Simulation summary

[r²SCAN+rVV10] La4Pt2Bi in Cmcm: width of the hyperbolic range of photon energy = 0.00 eV, chroma C* = 6, lightness L* = 69.6, redness a* = 5, yellowness b* = 1, least plasma energy over polarisations = 1.77 eV
[the study of a defect (r²SCAN, against HSE06's band edges)] AgCuCdGeSe₄ in I4̄, Naᵢ: defect's formation energy in mid-gap, under the growth that favours it = 1.23 eV, interstitial's formation energy in mid-gap, from its element = -0.89 eV
[PBEsol] CrB-type YSi: volume = 21.1 Å³ per atom
[r²SCAN + SOC] Bi₂ZnTiO₆ in I4mm: valence spin splitting = 5 meV, valence spin splitting coefficient α = 0.16 eV Å, conduction spin splitting = 23 meV, conduction spin splitting coefficient α = 0.49 eV Å